Computed values

Calculations on Mn3P (Pm-3m, #221) with r2SCAN yield a unit-cell volume (4 atoms) of 49.56 Å³.

Calculations on Mg2CdCo4O7 (R3m, #160) with r2SCAN yield a cell volume (hexagonal axes, Z = 3) of 517.7 Å³.

With PET-OMAD-S (machine-learned potential), we obtain for ScHfP2 (I41/amd) a volume of the unit cell (16 atoms) of 281.8 Å³.

With r2SCAN, we obtain for TaNi6Sn (Pmm2, #25) a unit-cell volume of 98.00 Å³ and a number of atoms in the cell of 8.

With PET-OMAD-S+D3(BJ) (machine-learned potential), we obtain for In3GaP4 (Pmm2, #25) a unit cell volume of 186.5 Å³ and a number of formula units Z of 1.

Calculations on Sc12Ni5In (Immm, #71) with r2SCAN yield a volume of the conventional unit cell of 708.8 Å³ and a number of atoms in the cell of 36.

Calculations on Ta2NS (Amm2, #38) with PET-OMat-S (machine-learned potential) yield a unit cell volume of 340.5 Å³ and a number of atoms in the cell of 24.

With PBE, we obtain for HfWCN (P3m1, #156) a cell volume V of 45.30 Å³, a number of formula units Z of 1 and a volume per atom of 11.32 Å³.

With r2SCAN, we obtain for Ba2Pd(AsO4)2 (C2/m, #12) a conventional cell volume of 456.6 Å³ and a number of atoms in the cell of 26.

With HISS, we obtain for Cu2AgIn4 (R-3m, #166) a unit cell volume (hexagonal axes) of 441.0 Å³, a number of atoms in the cell of 21 and a volume per atom of 21.00 Å³.

With r2SCAN, we obtain for MoBC (P6_3mc, #186) a cell volume V (Z = 2) of 53.16 Å³.

With r2SCAN, we obtain for TaNbSe2Cl2 (Pmn2_1, #31) a unit cell volume of 263.6 Å³ and a number of formula units Z of 2.

Calculations on ordered SrPd2In0.75Ga0.25 (Fmm2, #42) with PET-OMat-S (machine-learned potential) yield a unit cell volume (64 atoms) of 1541 Å³.

Calculations on Cu2GaAlSe4 (I-42m, #121) with r2SCAN yield a unit cell volume of 346.9 Å³ and a number of formula units Z of 2.

Calculations on TaPO5 (P4/nmm, #129) with r2SCAN yield a unit-cell volume of 166.5 Å³ and a number of atoms in the cell of 14.

With PBEsol+D3, we obtain for Ga5AlSb5As (P3m1, #156) a unit cell volume of 326.1 Å³ and a number of atoms in the cell of 12.